Computed values

r2SCAN+DMFT at 600 K with a fixed double counting gives TiCrMnC in P4/nmm (double counting: fixed, bands: r2scan, kelvin: 600) a magnetic-ion contribution to the states at the poorer edge of the DMFT gap (0 if there is no gap or a wide band sets it) of 0.00 % and an electronic heat capacity coefficient by DMFT of 8.8 mJ/(mol K²).
DFT (r2SCAN) gives SrRhAs2 in Imm2 an energy above the hull (EAH) of 45 meV atom⁻¹, a cohesive energy of 4.14 eV per atom, a density of states at the Fermi energy of 0.52 per eV per atom, a bare Sommerfeld coefficient of 4.92 mJ/(mol K²) and a volumetric mass density of 6.35 g/cm3.
r2SCAN+rVV10 predicts that amorphous GaSeS (atomic ratio Ga:Se:S = 12:53:35) (remark: a learned potential made the glass) has a S_vib at T = 300 K of 4.63 k_B per atom and a zero point energy E_ZP of 32.0 meV atom⁻¹.
DFT (r2SCAN) gives Ca2Pd3Ga4Ge in P-4m2 an energy above the hull (EAH) of 53 meV atom⁻¹, a cohesive energy of 3.83 eV per atom, a density of states at the Fermi energy of 0.42 per eV per atom, a bare Sommerfeld coefficient of 9.8 mJ/(mol K²) and a volumetric mass density of 6.58 g/cm3.
DFT (r2SCAN) predicts that YGa4 in P21/m has an energy above the hull (EAH) of 2 meV atom⁻¹, a cohesive energy of 3.57 eV per atom, a density of states at the Fermi energy of 0.23 per eV per atom, a bare Sommerfeld coefficient of 2.75 mJ/(mol K²) and a volumetric mass density of 6.23 g/cm3.
In experiments on SiO2 (alpha quartz, P3121) at ambient pressure, the standard entropy is 41.84 J/(mol K). DFT (r2SCAN) gives quartz (SiO2) in P3221 (at 3 GPa) a 298.15 K entropy of 39.93 J/(mol K).
DFT (r2SCAN) gives Ga2S2Se in I41md a mean linear expansion coefficient α at 300 K of 7.583 ×10⁻⁶ K⁻¹, a Grüneisen γ(300 K) of 0.477, a constant-pressure heat capacity at 300 K of 113.05 J/(mol K) and a 298.15 K entropy of 158.15 J/(mol K).
DFT (r2SCAN) gives GdPd2In in Fm-3m an energy above the hull (EAH) of 30 meV atom⁻¹, a cohesive energy of 4.46 eV per atom, a density of states at the Fermi energy of 0.52 per eV per atom, a bare Sommerfeld coefficient of 4.92 mJ/(mol K²) and a volumetric mass density of 10.27 g/cm3.
DFT (r2SCAN) predicts that NiAl2Si in P-3m1 has an energy above the hull (EAH) of 92 meV atom⁻¹, a cohesive energy of 4.44 eV per atom, a density of states at the Fermi energy of 0.23 per eV per atom, a bare Sommerfeld coefficient of 2.12 mJ/(mol K²) and a volumetric mass density of 3.87 g/cm3.
DFT (r2SCAN) gives Y8C3NS4 in R-3m an energy above the hull (EAH) of 0.0 meV atom⁻¹, a cohesive energy of 6.23 eV per atom, a density of states at the Fermi energy of 0.14 per eV per atom, a bare Sommerfeld coefficient of 5.1 mJ/(mol K²) and a volumetric mass density of 4.95 g/cm3.
DFT (r2SCAN) predicts that Ni4Pt in I4/m has an energy above the hull (EAH) of 5 meV atom⁻¹, a cohesive energy of 4.92 eV per atom, a density of states at the Fermi energy of 1.11 per eV per atom, a bare Sommerfeld coefficient of 13.10 mJ/(mol K²), a volumetric mass density of 12.3 g/cm3 and a ΔH_f (incl. SOC) of -0.065 eV per atom.
DFT (r2SCAN) predicts that La3Au9Sn2 in Immm has an energy above the hull (EAH) of 60 meV atom⁻¹, a cohesive energy of 4.15 eV per atom, a density of states at the Fermi energy of 0.46 per eV per atom, a bare Sommerfeld coefficient of 15.1 mJ/(mol K²), a volumetric mass density of 12.75 g/cm3 and a ΔH_f (incl. SOC) of -0.658 eV per atom.
DFT-PBEsol predicts that Rh3Mg2In in P-3m1 has a mean linear expansion coefficient α at 300 K of 10.55 ×10⁻⁶ K⁻¹, a Grüneisen γ(300 K) of 1.822, a constant-pressure heat capacity at 300 K of 142.56 J/(mol K) and a 298.15 K entropy of 185.76 J/(mol K).
DFT (r2SCAN) predicts that CaAu4Ga2 in I4/mmm has an energy above the hull (EAH) of 68 meV atom⁻¹, a cohesive energy of 3.50 eV per atom, a density of states at the Fermi energy of 0.30 per eV per atom, a bare Sommerfeld coefficient of 4.97 mJ/(mol K²), a volumetric mass density of 12.31 g/cm3 and a ΔH_f (incl. SOC) of -0.441 eV per atom.
DFT (r2SCAN) predicts that Zr3Cu4Si2 in P-62m has a lattice vibrational entropy at 50 K of 16.2 J/(mol K), a lattice vibrational entropy at 100 K of 72.9 J/(mol K), a lattice vibrational entropy at 200 K of 181.8 J/(mol K), a lattice vibrational entropy at 298 K of 261.0 J/(mol K), a lattice vibrational entropy at 600 K of 410.4 J/(mol K) and a lattice vibrational entropy at 1000 K of 522.9 J/(mol K).
DFT (r2SCAN) predicts that Zr2Ge in P-62m has an energy above the hull (EAH) of 28 meV atom⁻¹, a cohesive energy of 5.87 eV per atom, a density of states at the Fermi energy of 0.52 per eV per atom, a bare Sommerfeld coefficient of 3.69 mJ/(mol K²) and a volumetric mass density of 6.94 g/cm3.